First-principles data

crystal  symmetry  functional  cell volume [Å³]  number of atoms in the cell
Be₄Se₃S  P6₃mc  HSE  522.6  32